## Ba2ErCu3O6 (P4/mmm)
r2SCAN results
m*_DOS (electrons): 2.4 mₑ
effective density of states in the conduction band at 300 K: 9.1e+19 cm^-3
energy of the next same-spin conduction band above the lowest conduction band: 0.00 eV
hole mass: 3.1 mₑ
mdh*: 9.2 mₑ
effective density of states for holes at T = 300 K: 7e+20 cm^-3

## CaY2O4 (Cmcm), fluorine atom occupying an oxygen lattice site, Wyckoff 4c, x = 0, y = 0.47, z = 0.25, in the chemical potential limit that most favors the defect
r²SCAN with HSE06 band edges results
remark: further charges may be stable
defect formation energy at the valence band maximum (q = +1): -4.23 eV
defect formation energy at the valence band maximum (q = 0): 0.47 eV

## Hg3AsS4Cl (P6_3mc)
r²SCANh results
computed min. direct gap: 2.72 eV

## WPt6Ag (P4/mmm), lithium atom occupying a silver lattice site, 1 out of 4
MS-PBEl results
remark: doubtful: it includes the strain energy of another functional's geometry
substitutional energy: -1.65 eV

## calcium ferrite-type NaMn2O4
r²SCAN+U results
max. atomic moment: 3.30 μ_B
energy of the lowest non-ferromagnetic order relative to the ferromagnetic state: 2 meV per magnetic atom

## MgCu3Al2 (P4/mmm)
r2SCAN results
CIE L*: 88
CIELAB red-green coordinate a*: -1
b* coordinate in CIELAB colour space: -1
metric chroma C*ab: 2

## ZrNiSn half-Heusler
rVV10 results
elastic stiffness constant C33: 222 GPa
elastic stiffness constant C44: 65.2 GPa
elastic stiffness constant C66: 65.2 GPa

## GaAlSiO4 (Pna2_1)
r2SCAN results
elastic shear modulus: 28 GPa
Young's modulus: 67 GPa

## Mn2Sb3Te (Pm), (100) face, outermost layer a half layer of Mn, subsurface Sb
r2SCAN results
workfunction: 4.61 eV

## ScInN2 (Cmmm)
HSE06 results
computed band-gap energy: 2.21 eV

## CdZnS2 (Pna2_1), lithium atom occupying a zinc lattice site
r²SCAN with HSE06 band edges results
remark: further charges may be stable
unpaired-electron count n_unp at a net charge of 0: 1
unpaired-electron count n_unp at a net charge of -1: 0.00

## LuCu4In (F-43m), +1.2% (001) biaxial strain
r2SCAN results
density: 9.939 g/cm^3
nearest-neighbor distance averaged over all atoms: 2.647 Å
minimum first-shell distance around Lu: 2.936 Å
distance from lutetium to the furthest atom in its first coordination sphere: 3.091 Å
relative change in the (001) interplanar spacing: -1.048 %

## SrAuZn2In (Imm2)
r2SCAN results
⟨V_Bader⟩(Sr): 19.6 Å³
⟨V_Bader⟩(Au): 29.4 Å³
⟨V_Bader⟩(Zn): 19.6 Å³
⟨V_Bader⟩(In): 23.8 Å³

## CsNbB2O6 (Pmn2_1)
r2SCAN results
wavenumber of the most intense infrared band: 1319 1/cm
infrared intensity IIR of the strongest IR-active phonon: 4311 km/mol
ΣI_IR: 14545 km/mol
highest infrared-active longitudinal optical mode frequency: 1523 1/cm

## Zr2Rh5GaB2 (P4/mbm)
r2SCAN results
computed band-gap energy: 0.00 eV

## Mn2AlB2 MAB phase (Cmmm), +3% biaxial strain in the (001) plane
r2SCAN results
lowest zone-centre optic mode frequency (negative when imaginary): 225.4 1/cm

## chalcopyrite AgGaTe2, P = 0.5 GPa
CAM-B3LYP results
computed lowest direct band-gap energy E_dir: 3.493 eV
measured: AgGaTe2 (chalcopyrite, I-42d) at ambient pressure: band gap 1.32 eV (298 K, direct)

## MgCdZn2Se4 (I-42m)
MACE-MPA-0 (machine-learned potential) results
E_form: -0.82 eV/atom

## Au4GaSnSb2 (I4/mmm)
r2SCAN results
worst-axis ρ0λ: 10.7 ×10⁻¹⁶ Ω m²

## LaRh (010) [Cmcm] deposited on Ti5Te4 (110) [I4/m]
r²SCAN+rVV10 results
work of separation: 1.05 J/m²
closest atomic contact across the interface: 2.59 Å
interfacial contact potential: -0.99 eV

## CoAsO4 (C2/m), freestanding sheet, 1 layer thick
r²SCAN+D3(BJ) results
cleaving energy: 0.34 J/m²

## SrPd2Sn3 (C2/m)
r2SCAN results
mean Bader effective charge QB of Sr: 1.42 e
mean Bader effective charge QB of Pd: -0.85 e
mean Bader effective charge QB of Sn: 0.10 e

## melt-quenched amorphous Te0.72Sb0.28
r²SCAN+rVV10 results
remark: a learned potential made the glass; this method failed its lab check; its conductivities tend to be low
Allen–Feldman κ at 600 K: 0.159 W/(m K)

## RbK2LaCl6 (R3)
r²SCAN+rVV10 results
mean Bader effective charge QB of Rb: 0.87 e
mean Bader effective charge QB of K: 0.87 e
mean Bader effective charge QB of La: 2.12 e
mean Bader effective charge QB of Cl: -0.79 e

## C2/m Ga2O3(100) on P4/nmm LaCuOSe(100)
r²SCAN+rVV10 results
work of separation: 0.769 J/m²
closest atomic contact across the interface: 2.01 Å
dipole-induced potential shift at the interface: 0.836 eV

## Bi3SbS6 (Cmc2_1)
r²SCAN+rVV10 results
energy of the nonpolar reference structure relative to the polar phase: 121 meV atom⁻¹

## AuIrTe4 (P2/m)
r²SCAN+rVV10 results
Au 5d PDOS per atom integrated over occupied states: 9.5
normalized first moment of the occupied Au 5d projected density of states about EF: -5.26 eV
Ir 5d PDOS per atom integrated over occupied states: 8.0
normalized first moment of the occupied Ir 5d projected density of states about EF: -3.30 eV
Te 5s PDOS per atom integrated over occupied states: 1.9
normalized first moment of the occupied Te 5s projected density of states about EF: -11.97 eV

## anatase TiO2 (I41/amd), Al on Ti's site next to a vacancy of O
r2SCAN results
charge-state transition level (2+/+) referenced to the VBM: -0.06 eV

## Ce3Rh4Si4 (Immm)
r2SCAN results
incompressibility K: 111 GPa

## Y3NbPt12 (P4/mmm)
r2SCAN results
bare plasma frequency ωpl: 3.39 eV
rms Fermi velocity ⟨v_F²⟩^(1/2): 4.19 ×10⁵ m/s
bulk resistivity × electron mean free path: 20.7 ×10⁻¹⁶ Ω m²
smallest intraband plasma frequency: 3.36 eV
Drude plasma energy (maximum over directions): 3.41 eV
electrical resistivity times electron mean free path (ρ·λ) for transport along the best axis: 20.2 ×10⁻¹⁶ Ω m²

## Zr3Zn2Al3 (Cmcm)
r2SCAN results
bare plasma frequency ωpl: 2.67 eV
rms Fermi velocity ⟨v_F²⟩^(1/2): 3.66 ×10⁵ m/s
bulk resistivity × electron mean free path: 26.6 ×10⁻¹⁶ Ω m²
smallest intraband plasma frequency: 2.48 eV
Drude plasma energy (maximum over directions): 2.99 eV
electrical resistivity times electron mean free path (ρ·λ) for transport along the best axis: 23.0 ×10⁻¹⁶ Ω m²

## Cr5Se6 (P-31c)
HSE06 results
computed bandgap Eg for a single spin orientation: 2.61 eV